Simulation summary

Crystal	Symmetry	Method	Remark	Result
RuBiO$_3$	R3m, No. 160	SevenNet-0 (machine-learned potential)	doubtful: it relaxed to a cell whose proportions differ from the given one's by over 8%	volume of the conventional unit cell (hexagonal axes, 15 atoms) 206.8 Å³
Al$_4$GaAs$_5$	I$\bar{4}$m2, No. 119	PBEsol	-	unit-cell volume 456.3 Å³; number of formula units Z 2
Al$_5$LiSe$_8$	P$\bar{4}$2m, No. 111	r2SCAN+rVV10	-	volume of the unit cell 337.1 Å³; number of atoms in the cell 14
TlSrCsCl$_6$	P312, No. 149	PET-MAD-S 1.6+D3(BJ) (machine-learned potential)	-	unit-cell volume (Z = 1) 334.5 Å³; volume per atom 37.17 Å³